[r2SCAN] Ge5S2Se3 (#139): unit cell volume = 424.3 Å³, number of formula units Z = 2
[r2SCAN] CoP4 (#14): unit cell volume = 142.7 Å³, number of formula units Z = 2